DFT results

r2SCAN+SOC predicts that positive charge carriers (holes) in Ga₂AlSb₃ (I4̄m2) (remark: The undoped crystal's own electrons and holes change the coefficient by 10 μV/K or more up to 10¹⁹ per cm³ at 900 K, and the second set's often at heavier doping and lower temperature too. Those values hang on the gap, and on giving electrons and holes the same relaxation time. r2SCAN usually makes a gap too narrow. HSE06 gives these bands a gap of 0.96 eV) has a Seebeck coefficient at 300 K (doping 1e+18 per cm³) of 400 μV/K, a Seebeck coefficient at 300 K (doping 1e+19 per cm³) of 211 μV/K and a Seebeck coefficient at 300 K (doping 1e+20 per cm³) of 73 μV/K. r2SCAN+SOC gives positive charge carriers (holes) in K₃BaCu₇S₆ (C2/m) (remark: The undoped crystal's own electrons and holes change the coefficient by 10 μV/K or more up to 10¹⁸ per cm³ at 300 K, up to 10¹⁹ at 600 K and up to 10²⁰ at 900 K, and the second set's often at heavier doping and lower temperature too. Those values, of which some even have their sign reversed, hang on the gap, and on giving electrons and holes the same relaxation time. r2SCAN usually makes a gap too narrow. HSE06 gives these bands a gap of 1.12 eV) a Seebeck coefficient at 300 K (doping 1e+18 per cm³) of 516 μV/K, a Seebeck coefficient at 300 K (doping 1e+19 per cm³) of 338 μV/K, a Seebeck coefficient at 300 K (doping 1e+20 per cm³) of 167 μV/K and a Seebeck coefficient at 300 K (doping 1e+21 per cm³) of 47 μV/K. HSE06+SOC gives electrons in Ag2HgSiS4 (I-42m) a Seebeck coefficient at 300 K (doping 1e+18 per cm³) of -298 μV/K, a Seebeck coefficient at 300 K (doping 1e+19 per cm³) of -125 μV/K and a Seebeck coefficient at 300 K (doping 1e+20 per cm³) of -34 μV/K. r2SCAN+SOC gives conduction electrons in rock-salt GeSe (Fm3̄m) (remark: The undoped crystal's own electrons and holes change the coefficient by 10 μV/K or more up to 10¹⁹ per cm³ at 300 K, up to 10¹⁹ at 600 K and up to 10²⁰ at 900 K, and the second set's often at heavier doping and lower temperature too. Those values, of which some even have their sign reversed, hang on the gap, and on giving electrons and holes the same relaxation time. r2SCAN usually makes a gap too narrow. HSE06 gives these bands a gap of 0.14 eV) a Seebeck coefficient at 300 K (doping 1e+18 per cm³) of -19 μV/K, a Seebeck coefficient at 300 K (doping 1e+19 per cm³) of -196 μV/K, a Seebeck coefficient at 300 K (doping 1e+20 per cm³) of -102 μV/K and a Seebeck coefficient at 300 K (doping 1e+21 per cm³) of -58 μV/K. HSE06+SOC predicts that conduction electrons in ordered Hg₀.₅Cd₀.₅Te (R3m) has a Seebeck coefficient at 300 K (doping 1e+18 per cm³) of -111 μV/K and a Seebeck coefficient at 300 K (doping 1e+19 per cm³) of -39 μV/K. r2SCAN+SOC predicts that conduction electrons in delafossite LuAgO₂ has a Seebeck coefficient at 300 K (doping 1e+18 per cm³) of -425 μV/K, a Seebeck coefficient at 300 K (doping 1e+19 per cm³) of -233 μV/K, a Seebeck coefficient at 300 K (doping 1e+20 per cm³) of -81 μV/K and a Seebeck coefficient at 300 K (doping 1e+21 per cm³) of -20 μV/K. HSE06+SOC gives positive charge carriers (holes) in BaYCuSeS₂ (Cmcm) a Seebeck coefficient at 300 K (doping 1e+18 per cm³) of 466 μV/K, a Seebeck coefficient at 300 K (doping 1e+19 per cm³) of 274 μV/K, a Seebeck coefficient at 300 K (doping 1e+20 per cm³) of 126 μV/K and a Seebeck coefficient at 300 K (doping 1e+21 per cm³) of 49 μV/K. r2SCAN+SOC gives positive charge carriers (holes) in Ca₃N₂ (C2/m) a Seebeck coefficient at 300 K (doping 1e+18 per cm³) of 597 μV/K and a Seebeck coefficient at 300 K (doping 1e+19 per cm³) of 399 μV/K. r2SCAN+SOC predicts that conduction electrons in orthorhombic SrPbO₃ (remark: The undoped crystal's own electrons and holes change the coefficient by 10 μV/K or more up to 10¹⁸ per cm³ at 900 K, and the second set's often at heavier doping and lower temperature too. Those values hang on the gap, and on giving electrons and holes the same relaxation time. r2SCAN usually makes a gap too narrow) has a Seebeck coefficient at 300 K (doping 1e+18 per cm³) of -426 μV/K, a Seebeck coefficient at 300 K (doping 1e+19 per cm³) of -233 μV/K and a Seebeck coefficient at 300 K (doping 1e+20 per cm³) of -79 μV/K. r2SCAN+SOC predicts that positive charge carriers (holes) in SrPt₄P₆ (C2/c) (remark: The undoped crystal's own electrons and holes change the coefficient by 10 μV/K or more up to 10¹⁸ per cm³ at 600 K and up to 10¹⁹ at 900 K, and the second set's often at heavier doping and lower temperature too. Those values, of which some even have their sign reversed, hang on the gap, and on giving electrons and holes the same relaxation time. r2SCAN usually makes a gap too narrow. HSE06 gives these bands a gap of 0.84 eV) has a Seebeck coefficient at 300 K (doping 1e+18 per cm³) of 568 μV/K, a Seebeck coefficient at 300 K (doping 1e+19 per cm³) of 371 μV/K, a Seebeck coefficient at 300 K (doping 1e+20 per cm³) of 184 μV/K and a Seebeck coefficient at 300 K (doping 1e+21 per cm³) of 47 μV/K. r2SCAN+SOC predicts that positive charge carriers (holes) in BaZr(BO₃)₂ (R3̄c) has a Seebeck coefficient at 300 K (doping 1e+18 per cm³) of 651 μV/K, a Seebeck coefficient at 300 K (doping 1e+19 per cm³) of 453 μV/K, a Seebeck coefficient at 300 K (doping 1e+20 per cm³) of 258 μV/K and a Seebeck coefficient at 300 K (doping 1e+21 per cm³) of 91 μV/K. r2SCAN+SOC predicts that holes in Ba2SrSc2O6 (I4/mmm) has a Seebeck coefficient at 300 K (doping 1e+18 per cm³) of 564 μV/K, a Seebeck coefficient at 300 K (doping 1e+19 per cm³) of 366 μV/K, a Seebeck coefficient at 300 K (doping 1e+20 per cm³) of 169 μV/K and a Seebeck coefficient at 300 K (doping 1e+21 per cm³) of 52 μV/K. r2SCAN+SOC predicts that holes in SrPtGe3 (I4mm) (remark: The undoped crystal's own electrons and holes change the coefficient by 10 μV/K or more up to 10²¹ per cm³ at 300 K, up to 10²¹ at 600 K and up to 10²¹ at 900 K, and the second set's often at heavier doping and lower temperature too. Those values, of which some even have their sign reversed, hang on the overlap, and on giving electrons and holes the same relaxation time. HSE06 gives these bands no gap) has a Seebeck coefficient at 300 K (doping 1e+18 per cm³) of -3 μV/K, a Seebeck coefficient at 300 K (doping 1e+19 per cm³) of -3 μV/K, a Seebeck coefficient at 300 K (doping 1e+20 per cm³) of -3 μV/K and a Seebeck coefficient at 300 K (doping 1e+21 per cm³) of -2 μV/K. HSE06 predicts that holes in Tm2S3 (R-3c) has a Seebeck coefficient at 300 K (doping 1e+18 per cm³) of 541 μV/K, a Seebeck coefficient at 300 K (doping 1e+19 per cm³) of 351 μV/K, a Seebeck coefficient at 300 K (doping 1e+20 per cm³) of 196 μV/K and a Seebeck coefficient at 300 K (doping 1e+21 per cm³) of 75 μV/K. r2SCAN+SOC predicts that positive charge carriers (holes) in Pb₄SeBr₆ (Imm2) has a Seebeck coefficient at 300 K (doping 1e+18 per cm³) of 725 μV/K, a Seebeck coefficient at 300 K (doping 1e+19 per cm³) of 526 μV/K and a Seebeck coefficient at 300 K (doping 1e+20 per cm³) of 329 μV/K. r2SCAN+SOC gives positive charge carriers (holes) in BaGe₂As₂ (P4₂mc) (remark: The undoped crystal's own electrons and holes change the coefficient by 10 μV/K or more up to 10¹⁸ per cm³ at 600 K and up to 10¹⁹ at 900 K, and the second set's often at heavier doping and lower temperature too. Those values hang on the gap, and on giving electrons and holes the same relaxation time. r2SCAN usually makes a gap too narrow. HSE06 gives these bands a gap of 0.69 eV) a Seebeck coefficient at 300 K (doping 1e+18 per cm³) of 334 μV/K, a Seebeck coefficient at 300 K (doping 1e+19 per cm³) of 153 μV/K and a Seebeck coefficient at 300 K (doping 1e+20 per cm³) of 46 μV/K.